Computed values

tetragonal AgGaSn2 [P4/mmm, #123] by HSEsol (remark: without LO-TO splitting) => highest Γ-point phonon frequency 123 cm-1
monoclinic ZrO2 [P21/c, #14] by r2SCAN (remark: without LO-TO splitting) => highest Γ-point phonon frequency 748 cm-1; vs lab value: highest zone-centre phonon 757 cm⁻¹ (monoclinic, highest Raman-active mode, Raman spectroscopy)
Ir2NiAg2 [R-3m] by r2SCAN (remark: without LO-TO splitting) => highest Γ-point phonon frequency 228 cm-1
rhombohedral CaReF6 [R-3, #148], under biaxial strain of -2% in the (11-20) plane by HSEsol (remark: without LO-TO splitting) => highest Γ-point phonon frequency 680 cm-1
orthorhombic Pt5Al6 [Immm, #71] by PBEsol (remark: without LO-TO splitting) => highest Γ-point phonon frequency 360 cm-1
orthorhombic Al8SiO14 [Pmc21, #26] by r2SCAN (remark: without LO-TO splitting) => highest Γ-point phonon frequency 1084 cm-1
Ba2MgH6 [Fm-3m] by r2SCAN+D3(BJ) (remark: without LO-TO splitting) => highest Γ-point phonon frequency 1272 cm-1
tetragonal Sr5Se4Te [I4/m, #87] by HSE06 (remark: without LO-TO splitting) => highest Γ-point phonon frequency 166 cm-1